First-principles data

DFT-r2SCAN gives K4Tl3ScO8 (R-3m) an E above hull of 29 meV per atom, a cohesive energy (E_coh) of 3.89 eV atom⁻¹, a density of 6.42 g cm⁻³ and a formation energy with SOC of -1.596 eV atom⁻¹.

r2SCAN+U gives Li2FeO3 (C2/m) a V/N of 8.4 Å³/atom.

r2SCAN+rVV10 with HSE06 band edges predicts that the AgGaS2(110)/ZrSe2(0001) heterojunction has a VBO (AgGaS2 − ZrSe2) of -0.525 eV and a CBO (AgGaS2 − ZrSe2) of 0.901 eV.

r2SCAN+rVV10 predicts that PdNF (P-1) has an elastic stiffness C45 of -6.4 GPa, an elastic stiffness C46 of 11.1 GPa and an elastic stiffness C56 of -4.5 GPa.

r2SCAN+D4 predicts that Hf3Te2 (I4/mmm) has an elastic shear modulus of 34 GPa and a Young's modulus of 83 GPa.

r2SCAN+rVV10 gives Li3AmBr6 (C2) an electron occupation of the 6d subshell per americium atom of 1.9, an electron occupation of the 5f subshell per americium atom of 6.3, a centroid of the occupied Am 5f PDOS (E_VBM = 0) of -0.78 eV, an electron occupation of the 4p subshell per bromine atom of 5.5 and a centroid of the occupied Br 4p PDOS (E_VBM = 0) of -2.21 eV.

DFT-r2SCAN gives MgNb4Pt5 (P4/mmm) an orbital-resolved DOS at E_F for Nb 4d (eV⁻¹ per Nb atom) of 0.59 and an orbital-resolved DOS at E_F for Pt 5d (eV⁻¹ per Pt atom) of 0.23.

PET-OMat-S (machine-learned potential) predicts that Pt3Al5 (C2/m) has a V/N of 15.4 Å³/atom.

DFT-HSE06 gives CsRuS2 (C2/m) a largest sphere-integrated Ru moment magnitude of 1.23 μ_B.

DFT-r2SCAN predicts that NbMoRhIr (Pmmm) has an electron occupation of the 5d subshell per iridium atom of 7.8 and an Ir 5d-band center vs. E_F (occupied states) of -3.26 eV.

r2SCAN and r2SCAN+rVV10 predicts that CdZnTe2 (P3m1) (remark: signs depend on the cell's orientation) has a r33^ion of -0.46 pm/V, a r51^ion of 0.40 pm/V, a r13^ion of 0.33 pm/V and a r22^ion of -0.16 pm/V.

r2SCAN+rVV10 predicts that TlCaSCl (R3m) has an E above hull of 20 meV per atom, a cohesive energy (E_coh) of 4.07 eV atom⁻¹, a density of 4.72 g cm⁻³ and a formation energy with SOC of -1.796 eV atom⁻¹.

r2SCAN+D4 gives GaAl2Sb3 (P3m1) (P3m1 order with 33% unlike pairs) a V/N of 29.0 Å³/atom.

DFT-HSE06 gives C16H12CdO5 (P2/c) a calculated band-gap energy of 2.52 eV.

DFT-r2SCAN gives Sr2Au6Si3 (P-62m) a R at λ = 450 nm of 45 %, a R at λ = 550 nm of 53 %, a R at λ = 633 nm of 59 % and a R at λ = 650 nm of 61 %.

DFT-r2SCAN gives RhIrZn2 (Cm) a bulk elastic modulus of 201 GPa.

r2SCAN+U gives Sr3Fe2GaO9 (P-3m1) a d_NN(Fe–O) of 1.88 angstrom, a d_NN(Ga–O) of 1.96 angstrom and a d_NN(Sr–O) of 2.71 angstrom.

r2SCAN+rVV10 gives C12H8Cl5NO (P-1) a m*_h,a of 2.7 m0 and a hole mass along an axis tilted 9° from [111] of 11 m0.

r2SCAN with HSE06 band edges predicts that Ti on Bi's site in Bi4Ti3O12 (Pc) (site 2a at 0.45 0.25 0.74) has a transition level ε(+/0) measured from the VBM of 2.95 eV and a transition level ε(+/0) measured down from the CBM of 0.88 eV.

r2SCAN+rVV10 gives Fm-3m MgS(100) on Pcca BiGaO3(010), fit 3 a work per unit area to separate the interface into two free surfaces of 0.247 J m⁻², a shortest interatomic distance across the interface of 3.38 angstrom and an interfacial dipole shift of 0.0538 eV.

r2SCAN+rVV10 gives amorphous Ta87Nb13 oxide (remark: a learned potential made the glass) a density of 7.050 g cm⁻³, a Young's modulus of 89.687 GPa, a mean coordination of the cations of 5.649, an average distance between bonded atoms of 1.958 angstrom and a formation energy per atom of -3.001 eV atom⁻¹.

r2SCAN+rVV10 predicts that La2YTe4 (I-42d) has a V_zz(Te) of 5.04 ×10²¹ V/m² and a Te quadrupolar asymmetry parameter η_Q of 0.69.

r2SCAN+U predicts that α-PbO2-type manganese difluoride has a maximum integrated spin magnetization within an atomic sphere of 4.23 μ_B, an average spin splitting in the highest 1 eV of occupied states of 0.029 eV, an average spin splitting in the lowest 1 eV of unoccupied states of 0.012 eV and an E(best non-AM order) − E(best AM order) of 4.8 meV per magnetic atom. As measured, MnF2 (rutile, P42/mnm) has an ordered moment of 5 μB (for Mn).

r2SCAN+rVV10 predicts that zinc dicyanoaurate(I) (ZnAu2(CN)4) (C2/c) has a density of 5.07 g cm⁻³, a ΔE vs. competing phases of 319 meV per atom and a cohesive energy (E_coh) of 5.14 eV atom⁻¹.